DFT results

Nb$_2$Cd$_3$Sb$_4$ (P$\bar{4}$3m) by DFT (r2SCAN) -> unit cell volume (Z = 1) 263.0 Å³
BaLa2PbO6 (R-3) by MACE-MPA-0 (machine-learned potential) -> unit-cell volume (hexagonal axes, Z = 3) 555.4 Å³
ScAlN$_2$ (C2/m) by DFT (LDA) -> cell volume 154.1 Å³, number of atoms in the cell 16
Gd$_3$SbO$_3$ (C2/m) by DFT (r2SCAN) -> unit cell volume 540.4 Å³, number of atoms in the cell 28, volume per atom 19.30 Å³